Calculated properties

BaBiSe2F (P4/nmm)
functional: HSE06 + spin-orbit coupling
undoped Seebeck coefficient (a, 300 K): -422 μV/K
undoped Seebeck coefficient (a, 600 K): -274 μV/K
undoped Seebeck coefficient (a, 900 K): -229 μV/K

SrYAuSe3 (P21/m)
functional: r2SCAN + spin-orbit coupling
remark: The undoped crystal's own electrons and holes change the coefficient by 10 μV/K or more up to 10¹⁹ per cm³ at 600 K and up to 10¹⁹ at 900 K, and the second set's often at heavier doping and lower temperature too. Those values, of which some even have their sign reversed, hang on the gap, and on giving electrons and holes the same relaxation time. r2SCAN usually makes a gap too narrow. HSE06 gives these bands a gap of 0.91 eV
undoped Seebeck coefficient (third, 300 K): -526 μV/K
undoped Seebeck coefficient (third, 600 K): -243 μV/K
undoped Seebeck coefficient (third, 900 K): -134 μV/K

SrCaSi (Pnma)
functional: r2SCAN + spin-orbit coupling
remark: The undoped crystal's own electrons and holes change the coefficient by 10 μV/K or more up to 10¹⁸ per cm³ at 600 K and up to 10¹⁹ at 900 K, and the second set's often at heavier doping and lower temperature too. Those values, of which some even have their sign reversed, hang on the gap, and on giving electrons and holes the same relaxation time. r2SCAN usually makes a gap too narrow
undoped Seebeck coefficient (600 K): -326 μV/K
undoped Seebeck coefficient (900 K): -262 μV/K

ordered MoTe0.5SeS0.5 (P3m1)
functional: r2SCAN + spin-orbit coupling
remark: The undoped crystal's own electrons and holes change the coefficient by 10 μV/K or more up to 10²⁰ per cm³ at 300 K, up to 10²⁰ at 600 K and up to 10²¹ at 900 K, and the second set's often at heavier doping and lower temperature too. Those values hang on the overlap, and on giving electrons and holes the same relaxation time. r2SCAN can close a real gap. HSE06 gives these bands no gap
undoped Seebeck coefficient (a, 300 K): 24 μV/K
undoped Seebeck coefficient (a, 600 K): 12 μV/K
undoped Seebeck coefficient (a, 900 K): 2 μV/K

PbSn3Te4 (Pm-3m)
functional: HSE06 + spin-orbit coupling
undoped Seebeck coefficient (300 K): -15 μV/K
undoped Seebeck coefficient (600 K): 28 μV/K
undoped Seebeck coefficient (900 K): 74 μV/K

RhSbAs (P21/c)
functional: r2SCAN + spin-orbit coupling
remark: The undoped crystal's own electrons and holes change the coefficient by 10 μV/K or more up to 10¹⁹ per cm³ at 600 K and up to 10²⁰ at 900 K, and the second set's often at heavier doping and lower temperature too. Those values hang on the gap, and on giving electrons and holes the same relaxation time. r2SCAN usually makes a gap too narrow. HSE06 gives these bands a gap of 0.59 eV
undoped Seebeck coefficient (300 K): 57 μV/K
undoped Seebeck coefficient (600 K): 52 μV/K
undoped Seebeck coefficient (900 K): 41 μV/K

Cu2ZnSnTeSe3 (Cm)
functional: r2SCAN + spin-orbit coupling
remark: The undoped crystal's own electrons and holes change the coefficient by 10 μV/K or more up to 10¹⁹ per cm³ at 300 K, up to 10²⁰ at 600 K and up to 10²⁰ at 900 K, and the second set's often at heavier doping and lower temperature too. Those values, of which some even have their sign reversed, hang on the overlap, and on giving electrons and holes the same relaxation time. r2SCAN can close a real gap. HSE06 gives these bands a gap of 0.48 eV
undoped Seebeck coefficient (300 K): -32 μV/K
undoped Seebeck coefficient (600 K): -44 μV/K
undoped Seebeck coefficient (900 K): -39 μV/K

Ag2GeS3 (Imm2)
functional: HSE06 + spin-orbit coupling
undoped Seebeck coefficient (a, 600 K): -312 μV/K
undoped Seebeck coefficient (a, 900 K): -250 μV/K
undoped Seebeck coefficient (b, 600 K): -618 μV/K
undoped Seebeck coefficient (b, 900 K): -409 μV/K
undoped Seebeck coefficient (c, 600 K): -498 μV/K
undoped Seebeck coefficient (c, 900 K): -317 μV/K

Ni3Ti-type HfPt3
functional: r2SCAN + spin-orbit coupling
remark: The undoped crystal's own electrons and holes change the coefficient by 10 μV/K or more up to 10²⁰ per cm³ at 300 K, up to 10²¹ at 600 K and up to 10²¹ at 900 K, and the second set's often at heavier doping and lower temperature too. Those values, of which some even have their sign reversed, hang on the overlap, and on giving electrons and holes the same relaxation time. HSE06 gives these bands no gap
undoped Seebeck coefficient (300 K): -7 μV/K
undoped Seebeck coefficient (600 K): -10 μV/K
undoped Seebeck coefficient (900 K): -1 μV/K

SbTe (P-3m1)
functional: r2SCAN + spin-orbit coupling
remark: The undoped crystal's own electrons and holes change the coefficient by 10 μV/K or more up to 10¹⁹ per cm³ at 300 K, up to 10²⁰ at 600 K and up to 10²⁰ at 900 K, and the second set's often at heavier doping and lower temperature too. Those values hang on the overlap, and on giving electrons and holes the same relaxation time. r2SCAN can close a real gap. HSE06 gives these bands no gap
undoped Seebeck coefficient (300 K): 72 μV/K
undoped Seebeck coefficient (600 K): 64 μV/K

2H-MoS2
functional: r2SCAN + spin-orbit coupling
remark: The undoped crystal's own electrons and holes change the coefficient by 10 μV/K or more up to 10¹⁸ per cm³ at 900 K, and the second set's often at heavier doping and lower temperature too. Those values hang on the gap, and on giving electrons and holes the same relaxation time. r2SCAN usually makes a gap too narrow. HSE06 gives these bands a gap of 1.46 eV
undoped Seebeck coefficient (a, 600 K): -124 μV/K
undoped Seebeck coefficient (a, 900 K): -72 μV/K

Sc2Rh5GaB2 (P4/mbm)
functional: r2SCAN + spin-orbit coupling
remark: The undoped crystal's own electrons and holes change the coefficient by 10 μV/K or more up to 10²¹ per cm³ at 300 K, up to 10²¹ at 600 K and up to 10²¹ at 900 K, and the second set's often at heavier doping and lower temperature too. Those values hang on the overlap, and on giving electrons and holes the same relaxation time. r2SCAN can close a real gap. HSE06 gives these bands no gap
undoped Seebeck coefficient (a, 300 K): 34 μV/K
undoped Seebeck coefficient (a, 600 K): 60 μV/K
undoped Seebeck coefficient (a, 900 K): 74 μV/K
undoped Seebeck coefficient (c, 300 K): 15 μV/K
undoped Seebeck coefficient (c, 600 K): 19 μV/K
undoped Seebeck coefficient (c, 900 K): 13 μV/K

Ag2HgSnS4 (I-42m)
functional: HSE06 + spin-orbit coupling
undoped Seebeck coefficient (600 K): -552 μV/K
undoped Seebeck coefficient (900 K): -359 μV/K

MoSeS (P-6m2)
functional: r2SCAN + spin-orbit coupling
remark: The undoped crystal's own electrons and holes change the coefficient by 10 μV/K or more up to 10¹⁸ per cm³ at 600 K and up to 10¹⁹ at 900 K, and the second set's often at heavier doping and lower temperature too. Those values hang on the gap, and on giving electrons and holes the same relaxation time. r2SCAN usually makes a gap too narrow. HSE06 gives these bands a gap of 0.97 eV
undoped Seebeck coefficient (a, 600 K): -185 μV/K
undoped Seebeck coefficient (a, 900 K): -118 μV/K
undoped Seebeck coefficient (c, 600 K): 702 μV/K
undoped Seebeck coefficient (c, 900 K): 486 μV/K

Ag2BeSnS4 (I-4)
functional: r2SCAN + spin-orbit coupling
undoped Seebeck coefficient (900 K): -579 μV/K

Cu2MgSiTe4 (I-42m)
functional: HSE06 + spin-orbit coupling
undoped Seebeck coefficient (a, 900 K): -82 μV/K
undoped Seebeck coefficient (c, 900 K): 244 μV/K

orthorhombic perovskite BaHfS3
functional: r2SCAN + spin-orbit coupling
undoped Seebeck coefficient (900 K): -659 μV/K

AgBiZrS4 (Imma)
functional: HSE06 + spin-orbit coupling
undoped Seebeck coefficient (a, 900 K): -302 μV/K
undoped Seebeck coefficient (b, 900 K): -181 μV/K
undoped Seebeck coefficient (c, 900 K): 828 μV/K

Rh2TeO6 (P42/mnm)
functional: r2SCAN + spin-orbit coupling
remark: The undoped crystal's own electrons and holes change the coefficient by 10 μV/K or more up to 10²⁰ per cm³ at 300 K, up to 10²¹ at 600 K and up to 10²¹ at 900 K, and the second set's often at heavier doping and lower temperature too. Those values, of which some even have their sign reversed, hang on the gap, and on giving electrons and holes the same relaxation time. r2SCAN usually makes a gap too narrow. HSE06 gives these bands a gap of 1.50 eV
undoped Seebeck coefficient (300 K): -192 μV/K
undoped Seebeck coefficient (600 K): -156 μV/K
undoped Seebeck coefficient (900 K): -142 μV/K

AsSeS (C2/m)
functional: HSE06 + spin-orbit coupling
undoped Seebeck coefficient (600 K): -105 μV/K
undoped Seebeck coefficient (900 K): -90 μV/K

Bi3Te2S (P-3m1)
functional: r2SCAN + spin-orbit coupling
remark: The undoped crystal's own electrons and holes change the coefficient by 10 μV/K or more up to 10¹⁹ per cm³ at 300 K, up to 10²⁰ at 600 K and up to 10²⁰ at 900 K, and the second set's often at heavier doping and lower temperature too. Those values hang on the gap, and on giving electrons and holes the same relaxation time. r2SCAN usually makes a gap too narrow. HSE06 gives these bands a gap of 0.04 eV
undoped Seebeck coefficient (a, 300 K): 89 μV/K
undoped Seebeck coefficient (a, 600 K): 34 μV/K

1T-ZrS2 (P-3m1)
functional: HSE06 + spin-orbit coupling
undoped Seebeck coefficient (900 K): -71 μV/K

Pb6Se5 (C2/m)
functional: HSE06 + spin-orbit coupling
undoped Seebeck coefficient (300 K): -15 μV/K
undoped Seebeck coefficient (600 K): -15 μV/K
undoped Seebeck coefficient (900 K): -10 μV/K

ThGeTe (I4/mmm)
functional: r2SCAN + spin-orbit coupling
remark: The undoped crystal's own electrons and holes change the coefficient by 10 μV/K or more up to 10²⁰ per cm³ at 300 K, up to 10²¹ at 600 K and up to 10²¹ at 900 K, and the second set's often at heavier doping and lower temperature too. Those values, of which some even have their sign reversed, hang on the overlap, and on giving electrons and holes the same relaxation time. r2SCAN can close a real gap. HSE06 gives these bands no gap
undoped Seebeck coefficient (a, 600 K): -26 μV/K
undoped Seebeck coefficient (a, 900 K): -19 μV/K
undoped Seebeck coefficient (c, 300 K): 20 μV/K
undoped Seebeck coefficient (c, 600 K): 35 μV/K
undoped Seebeck coefficient (c, 900 K): 49 μV/K